Computed values

[r²SCAN+SOC] W-Rh compound W4Rh in I4/mmm: volume = 15.6 Å³ per atom
[hybrid DFT (HSE06)] SrTiSi2O7 in Cmcm: calculated band gap = 5.75 eV
[r²SCAN+U+rVV10] Zr2TiCl6 (zirconium titanium chloride) in P6_3/m: density = 3.86 g/cm³, energy above competing phases = 73 meV/atom
[r²SCAN+rVV10] NiPS4 in P-1 (remark: without LO-TO splitting): top optical phonon = 612 cm⁻¹
[PBEsol against the same mixture relaxed again] Lu2Ge3O9 in P213, compare: mixture: energy in PBEsol above the mixture of its competing phases = 91 meV per atom
[r²SCAN+U+rVV10] Li2Ni5O6 (lithium nickel oxide) in P-3m1: density = 5.87 g/cm³, energy above competing phases = 28 meV/atom
[r²SCAN shifted to the HSE06 gap] Na2P3 (sodium phosphide) in Fmmm: refractive index at 589 nm (along a) = 3.08, refractive index at 589 nm (along b) = 2.46, refractive index at 589 nm (along c) = 3.81
[DFT (r2SCAN)] V-Mo-Pt compound VMoPt2 in Cmmm: electrons per atom (filled shells, V 3d) = 3.8, band centre from the Fermi level (filled shells, V 3d) = -1.83 eV, electrons per atom (filled shells, Mo 4d) = 5.3, band centre from the Fermi level (filled shells, Mo 4d) = -2.83 eV, electrons per atom (filled shells, Pt 5d) = 8.8, band centre from the Fermi level (filled shells, Pt 5d) = -4.35 eV
[r²SCAN+rVV10] Tl3Ca2PaSe6 (thallium calcium protactinium selenide) in C2/m: energy of formation = -1.44 eV per atom
[DFT (r2SCAN)] Ni3AlB in P63/mmc: electrons per atom (filled shells, Ni 3d) = 8.8, band centre from the Fermi level (filled shells, Ni 3d) = -2.22 eV, electrons per atom (filled shells, Al 3p) = 2.4, band centre from the Fermi level (filled shells, Al 3p) = -3.85 eV, electrons per atom (filled shells, B 2p) = 2.7, band centre from the Fermi level (filled shells, B 2p) = -5.29 eV
[r²SCAN+rVV10] fcc Cu (111) on trigonal CaSb2O6 (11-20): shortest distance across = 1.89 Å, interface dipole = -0.915 eV
[r²SCAN+U] K2SrFeO4 (potassium strontium iron oxide) in I-4: energy above hull = 66 meV/atom, density = 3.44 g/cm³
[r²SCAN+rVV10 shifted to the HSE06 gap] beta-TeO2 in Pbca: onset of direct absorption at 1 per μm = 3.56 eV, calculated onset above band gap = 0.27 eV, onset of direct absorption at 10 per μm = 4.18 eV, direct absorption at 589 nm = 0.00 per μm, efficiency of an ideal solar cell 0.5 μm thick by direct absorption = 1.0 %
[DFT (r2SCAN)] GdY17Ga6O36 (gadolinium yttrium gallium oxide) in P1: energy of formation = -3.44 eV per atom
[DFT (r2SCAN)] SrNiGe2 (strontium nickel germanide) in Cmcm, (001) slab, SrNiGe2-terminated, with SrNiGe2 beneath: surface energy = 0.96 J/m²
[LAK] SrCaTi2SnO8 in Cm (remark: doubtful: it includes the strain energy of another functional's geometry): energy of formation = -3.10 eV per atom
[DFT (r2SCAN)] BaNiGe in Pnma: permittivity at 633 nm (ε1) = 0.96, permittivity at 633 nm (ε2) = 9.7
[DFT (r2SCAN)] Ca-Au-Al compound CaAu10Al2 in Fmmm, (010) slab: work function = 4.76 eV
[DFT (r2SCAN)] Ni-Al compound Ni5Al6 in Immm, under biaxial strain of +1% in the (001) plane: lattice constant a = 4.039 Å, lattice constant b = 5.818 Å, lattice constant c = 11.85 Å, density = 5.430 g/cm³, mean distance to the nearest neighbour = 2.454 Å, shortest distance from Ni to its first shell of neighbours = 2.432 Å
[DFT (r2SCAN)] Mg2B2O5 in P1: energy above hull = 74 meV/atom, cohesive energy = 6.11 eV/atom, density = 2.80 g/cm³ [measured: Mg2B2O5 (suanite, P21/c): density = 2.91 g/cm³ (calculated from X-ray cell)]
[r²SCAN+U] Tl2MnCr3F12 in R-3m: volume = 16.2 Å³ per atom
[hybrid DFT (HSE06)] ScHfP2 (scandium hafnium phosphide) in I4_1/amd, (110) slab, 3.7 Å thick (remark: doubtful: it includes the strain energy of another functional's geometry): surface energy = 1.51 J/m²
[r²SCAN with HSE06 band edges] DyOF in R-3m, O on F's site: unpaired electrons (charge +2) = 1, unpaired electrons (charge +1) = 0.00, unpaired electrons (charge -1) = 0.00
[r²SCAN0+SOC] AuZrAsO5 in C2/c: calculated smallest direct gap = 4.211 eV